We ran DFT-PBE on ZrNiGe (space group Pnma) and found that its E_form is -0.80 eV/atom.

We ran r²SCAN+rVV10 on RbHTe (space group P4/nmm) and found that its E_form is -0.61 eV/atom.

We ran DFT-r2SCAN on PrWN3 (space group R3c) and found that its E_form is -1.15 eV/atom.

When CuCr2O4(SO4)2 (space group P21/c) is calculated with DFT-r2SCAN, the E_form is -1.50 eV/atom.